DFT results

When tetragonal zinc chromium sulfide Zn₂CrS₄ [I-42m] is calculated with HSE06 (remark: another spin order may be lower), the net magnetic moment is 2.00 μB per formula unit.

We ran r2SCAN+rVV10 on orthorhombic RbAu(OH)₄ [I222] and found that its magnetic moment per formula unit is 0.00 μB.

When rhombohedral lanthanum nickel bromide La₃Ni₄Br [R-3m] is calculated with r2SCAN (remark: the magnetic order is undecided), the magnetic moment is 0.00 μB per formula unit.

When cubic lithium potassium molybdate [P2₁3] is calculated with r2SCAN, the M_tot is 0.00 μB per formula unit.